DFT results

(010)-oriented Sr$_2$ZrO$_4$ surface (space group Pbam), SrO-terminated, with O beneath | DFT (r2SCAN) | surface relaxation Δz of the outer Sr atoms (relative to the slab center, outward positive): -0.20 Å | surface relaxation Δz of the outer O atoms (relative to the slab center, outward positive): -0.10 Å
C32H22F10N2O6 (space group P-1), S on F's site, site 2i at 0.26 0.74 0.56 | r2SCAN+rVV10 with HSE06 band edges | (+1/0) thermodynamic transition level above the valence band edge: 0.62 eV | (+1/0) thermodynamic transition level below the conduction band edge: 2.92 eV | (0/−1) thermodynamic transition level above the valence band edge: 2.18 eV | (0/−1) thermodynamic transition level below the conduction band edge: 1.36 eV
Cs$_2$NaTiF$_6$ (space group C2/m) | hybrid DFT (HSE06) | magnitude of the largest Ti magnetic moment within atomic spheres: 0.72 μ_B
FeRh$_2$Se$_4$ (space group C2/m), 600 K | DFT (r2SCAN) | 50% thermal conductivity accumulation frequency: 57 cm^-1 | 90% thermal conductivity accumulation frequency: 126 cm^-1
Sr$_2$MgH$_6$ (space group P-3m1) | PBE0 | energy at which optical absorption first reaches 10 per micrometre: 5.219 eV | optical reflectance for 589 nm light: 11.09 % | refractive index at 589 nm: 1.999 | k (589 nm): 0.000 | refractive index at 193 nm: 2.713 | k (193 nm): 1.208
(10-11)-oriented Mg$_6$PtAg$_2$ surface (space group P-3m1), slab thickness = 14.7 Å | DFT (r2SCAN) | γ$_{surf}$: 0.87 J/m2
CsSm(SeO$_3$)$_2$ (space group C2/c) | hybrid DFT (HSE06) (remark: 4f levels left out) | calculated band gap: 5.45 eV
CuAg2Au2Zn (space group Pmc21) | DFT (r2SCAN) | cell volume per atom: 15.9 Å^3/atom
Ba4SrF10 (space group I4/m), at 300 K | DFT (r2SCAN) | κ$_L$ along a: 4.5 W/(m K) | κ$_{ph}$ ∥ b: 4.5 W/(m K) | lattice thermal conductivity along the c axis: 4.7 W/(m K)
InTa$_3$O$_9$ (space group P2$_1$/m) | DFT (r2SCAN) | zz component of the In electric-field-gradient tensor in its principal axis system: -9.94 ×10²¹ V/m² | In-site field-gradient asymmetry parameter: 0.49 | magnitude of e²qQ/h at the In site: 185 MHz | highest zero-field quadrupole resonance frequency of the In nuclei: 30.3 MHz
TmSc$_2$In$_3$Se$_6$ (space group C2/m) | hybrid DFT (HSE06) (remark: 4f levels left out) | calculated smallest valence-to-conduction band separation at the same k-point: 1.21 eV
K$_2$ZrTaN$_6$ (space group P4/mmm), P4/mmm ordered phase, 33% dissimilar pairs | hybrid DFT (HSE06) (remark: doubtful: it includes the strain energy of another functional's geometry) | relative energy vs. Fm-3m ordering: 25.14 meV atom⁻¹